First-principles data

Crystal  Space group  Case  Method  Remark  Result
RhSi  P21/c  -  r2SCAN + SOC  The undoped crystal's own electrons and holes change the coefficient by 10 μV/K or more up to 10²⁰ per cm³ at 300 K, up to 10²¹ at 600 K and up to 10²¹ at 900 K, and the second set's often at heavier doping and lower temperature too. Those values, of which some even have their sign reversed, hang on the overlap, and on giving electrons and holes the same relaxation time. HSE06 gives these bands no gap  intrinsic electron or hole concentration at 300 K 3.3e+20 cm^-3; intrinsic electron or hole concentration at 600 K 3.8e+20 cm^-3; intrinsic electron or hole concentration at 900 K 4.7e+20 cm^-3
R-3m GeSb2Te4(0001) on P63mc CdSe(10-10)  -  -  r2SCAN+rVV10  -  work of separation per unit area 0.35 J/m²; minimum distance across the interface d$_{min}$ 3.16 Å; interface dipole (ID) -0.69 eV
TbP  Fm-3m  holes  r2SCAN + SOC  The undoped crystal's own electrons and holes change the coefficient by 10 μV/K or more up to 10²⁰ per cm³ at 300 K, up to 10²¹ at 600 K and up to 10²¹ at 900 K, and the second set's often at heavier doping and lower temperature too. Those values, of which some even have their sign reversed, hang on the overlap, and on giving electrons and holes the same relaxation time. r2SCAN can close a real gap. In the DFT code and without spin-orbit coupling, HSE06 gives these bands no gap  absolute Seebeck coefficient S(T = 900 K) at doping level N = 1e+18 cm⁻³ -12 μV/K; absolute Seebeck coefficient S(T = 900 K) at doping level N = 1e+19 cm⁻³ -11 μV/K; absolute Seebeck coefficient S(T = 900 K) at doping level N = 1e+20 cm⁻³ -7 μV/K; absolute Seebeck coefficient S(T = 900 K) at doping level N = 1e+21 cm⁻³ 33 μV/K
Pd$_{2}$P  Fm$\bar{3}$m  Zn on the Pd site, 1 in 16  hybrid DFT (HSE06)  doubtful  substitutional energy 0.52 eV
La3AuGe2  Pnma  -  DFT (r2SCAN)  -  net magnetic moment μ 0.30 μB/atom
Bi$_{3}$Se$_{4}$(0001)/La$_{2}$SiO$_{5}$(100)  -  -  r2SCAN+rVV10  this method failed a lab check: work of separation  work of separation per unit area 0.36 J/m²
Cu$_{2}$SeF  C2/m  -  DFT (r2SCAN)  -  volume 14.9 A^3/atom
Cu2MgSiTe4  I-42m  zinc substituting for copper (Zn_Cu), in the growth that favours it most  r2SCAN+rVV10 with HSE06 band edges  further charges may be stable  defect formation energy ΔH$_{D}$,q (q = +1, E$_{F}$ = E$_{V}$) -0.10 eV; defect formation energy ΔH$_{D}$,q (q = 0, E$_{F}$ = E$_{V}$) 1.42 eV
Y$_{2}$MnB$_{10}$  Pbam  -  DFT (r2SCAN)  -  formation enthalpy -0.51 eV atom⁻¹
FeNi2Cu  I4/mmm  -  DFT (r2SCAN)  -  d$_{NN}$(Fe–Ni) 2.47 Å; d$_{NN}$(Ni–Cu) 2.47 Å
TlYTe4  P4/nbm  -  Boltzmann equation in the hybrid HSE06  -  coherence (tunnelling) conductivity normalised to total κ$_{L}$ at 300 K (HSE06 + BTE) 16.30 %; κ$_{ph}$ anisotropy ratio (max/min, 300 K, HSE06-BTE) 3.35; LTC in the most thermally resistive direction at 300 K from the phonon Boltzmann equation at the HSE06 level 0.22 W m⁻¹ K⁻¹; average fractional linewidth Γ/ω at T = 300 K from the HSE06 phonon BTE 4.29 %; mean phonon thermal conductivity at 300 K from Boltzmann transport with the HSE06 hybrid functional 0.57 W m⁻¹ K⁻¹; directionally averaged HSE06 κ$_{L}$ at 300 K with 20 nm grains 0.405 W m⁻¹ K⁻¹
CsSrTlI6  P312  -  DFT (PBEsol)  without LO-TO splitting  top zone-centre optical mode 132 1/cm
ordered Mg$_{0.8}$Zn$_{0.2}$S$_{0.6}$Se$_{0.4}$  R3m  -1% biaxial strain in the (0001) plane  vdW-DF-cx  -  strain energy 1.379 meV/atom; ⟨σ$_{∥}$⟩ (tension positive) -0.988 GPa
wurtzite gallium nitride  P6$_{3}$mc  H in an interstitial position complexed with Ge on the Ga site  hybrid DFT (HSE06)  -  (+2/0) defect level above the top of the valence band 2.25 eV; (+2/0) defect level below the bottom of the conduction band 0.94 eV
Mn$_{2}$FeF$_{6}$  P4$_{2}$/mnm  -  r2SCAN+U  -  T$_{N}$ 61 K; T$_{MF}$ 81 K; Weiss constant θ -75 K; total magnon bandwidth W$_{mag}$ 11 meV; maximum magnon velocity v$_{max}$ 3.0 km s⁻¹; spin-wave velocity along the slowest direction 2.1 km s⁻¹
In$_{2}$Te$_{2}$Se  Cc  at 600 K  r2SCAN+rVV10  -  frequency below which phonons contribute 50% of κ$_{L}$ in 100 nm grains 25 1/cm; frequency below which phonons contribute 90% of κ$_{L}$ in 100 nm grains 48 1/cm
Zr$_{3}$Ir$_{2}$Zn  P4/mmm  -  DFT (r2SCAN)  -  Zr 4d partial density of states at the Fermi level per eV per Zr atom 0.69; Ir 5d partial density of states at the Fermi level per eV per Ir atom 0.52; Zn 3d partial density of states at the Fermi level per eV per Zn atom 0.012
B$_{4}$P$_{2}$AsSb  Amm2  at 5 GPa  mBJ  -  theoretical band gap 1.11 eV
MgZnSnSe$_{4}$  I$\bar{4}$  n-type conduction  r2SCAN + SOC  -  absolute Seebeck coefficient S(T = 900 K) at doping level N = 1e+18 cm⁻³ -474 μV/K; absolute Seebeck coefficient S(T = 900 K) at doping level N = 1e+19 cm⁻³ -284 μV/K; absolute Seebeck coefficient S(T = 900 K) at doping level N = 1e+20 cm⁻³ -148 μV/K; absolute Seebeck coefficient S(T = 900 K) at doping level N = 1e+21 cm⁻³ -93 μV/K
MgBeSi2P4  I-4  -  DFT (r2SCAN)  -  G-modulus 51.6 GPa; Young's modulus E 130 GPa; Poisson's ratio (μ) 0.25; ρ 2.36 g/cc; modulus of hydrostatic compression 88.0 GPa; elastic anisotropy (universal index) 0.43
CaSmCuO$_{3}$Cl  P4/nmm  -  DFT (r2SCAN)  -  volume 14.6 A^3/atom
a-NaSiO (atomic ratio Na:Si:O = 22.2:22.2:55.6)  -  Fe on the Si site  hybrid DFT (HSE06)  this method missed its lab check; a learned potential made the glass; HSE06 spreads holes too much in silica; only 3 of 6 sites gave a value; often inside a band  σ of the vertical level E − E$_{V}$ over sites, q = 0 → +1 0.16 eV
Ti$_{4}$NbPt$_{5}$  P4/mmm  -  DFT (r2SCAN)  -  400–700 nm absorption cross section per volume of a sphere in water in the small-particle limit 14 μm²/μm³; 700–1350 nm absorption cross section per volume of a sphere in water in the small-particle limit 4.4 μm²/μm³
Ba$_{4}$In$_{2}$Am$_{2}$O$_{11}$  Amm2  -  DFT (r2SCAN)  -  number of electrons in occupied 6d states per Am atom 1.5; normalized first moment of the occupied Am 6d projected density of states about the VBM -3.55 eV; number of electrons in occupied 5f states per Am atom 5.9; normalized first moment of the occupied Am 5f projected density of states about the VBM -1.31 eV; number of electrons in occupied 2p states per O atom 5.0; normalized first moment of the occupied O 2p projected density of states about the VBM -2.76 eV
ordered In$_{0.25}$Ga$_{0.75}$Sb$_{0.5}$As$_{0.5}$  Pm  -  DFT (PBEsol)  -  volume 26.9 A^3/atom
ordered Mg$_{0.5}$Hg$_{0.5}$Se  R3m  at 300 K  r2SCAN+rVV10  -  median heat-carrier MFP 9.8 nm; median group velocity v$_{g}$ of the heat carriers 2.0 km s⁻¹; median relaxation time of heat-carrying phonons 4.6 ps
Li$_{3}$Ce$_{3}$MnSe$_{8}$  R$\bar{3}$m  -  DFT (r2SCAN)  -  Bader volume averaged over Li sites 4.0 Å³; Bader volume averaged over Ce sites 20.4 Å³; Bader volume averaged over Mn sites 12.0 Å³; Bader volume averaged over Se sites 36.3 Å³
AgVOF$_{4}$  P2$_{1}$/c  n-type conduction  r2SCAN + SOC  The undoped crystal's own electrons and holes change the coefficient by 10 μV/K or more up to 10¹⁸ per cm³ at 900 K, and the second set's often at heavier doping and lower temperature too. Those values hang on the gap, and on giving electrons and holes the same relaxation time. r2SCAN usually makes a gap too narrow. HSE06 gives these bands a gap of 3.22 eV; The electrons are so heavy that they may hop rather than move in bands, which the calculation assumes  absolute Seebeck coefficient S(T = 600 K) at doping level N = 1e+18 cm⁻³ -860 μV/K; absolute Seebeck coefficient S(T = 600 K) at doping level N = 1e+19 cm⁻³ -662 μV/K; absolute Seebeck coefficient S(T = 600 K) at doping level N = 1e+20 cm⁻³ -463 μV/K; absolute Seebeck coefficient S(T = 600 K) at doping level N = 1e+21 cm⁻³ -262 μV/K
La5Cu4AuAl15  I4mm  (101) surface, ending in Al over Al, Cu, Al, La, Al, Al, Cu, Al, La, Al, Al and Au  DFT (r2SCAN)  -  workfunction 4.07 eV
ordered Ba$_{0.25}$Sr$_{0.75}$BeSi  P$\bar{3}$m1  (10$\bar{1}$4) facet  DFT (r2SCAN)  -  surface formation energy 0.91 J/m²
SrFeAsO  P2$_{1}$/m  -  DFT (r2SCAN)  -  volume 17.0 A^3/atom
CoNiRh  P2$_{1}$/m  -  DFT (r2SCAN)  -  ρ × λ (worst axis) 11.7 ×10⁻¹⁶ Ω m²; spin polarization of the current 26 %